DFT results

NbVCl$_{6}$ [#225]; MS0; density of states within about 0.2 eV of the Fermi energy 0.564 states/eV per atom; spin polarization around the Fermi energy -99.80 %; largest atomic spin magnetic moment 2.556 Bohr magnetons